According to r2SCAN+rVV10, full-Heusler TlNa2Sb has a unit-cell volume (16 atoms) of 419.7 Å³ and a volume per atom of 26.23 Å³.